Computed values

rev-vdW-DF2 predicts that InAsTe₃ [P2₁/m, #11] has a net moment of 0.00 μB per formula unit. HSE gives VGaO3 [Cmcm] (remark: not the ground state) a net moment of 2.0 μB per formula unit. r2SCAN-L gives Ru₂MnV [P4/mmm, #123] (remark: other calculations of this phase find no net moment) a net moment of 3.73 μB per formula unit. r2SCAN+rVV10 gives VOF [P21/c] a net moment of 0.00 μB per formula unit. r²SCAN gives beryllium fluoride (BeF₂) [I-42d, #122] a net moment of 0.00 μB per formula unit. r²SCAN gives Sn₂Cu₆Na [P4/mmm, #123] a net moment of 0.00 μB per formula unit. GGA-PBEsol predicts that CrMgF₆ [P312, #149] (remark: other calculations of this phase find no net moment) has a net moment of 2.0 μB per formula unit.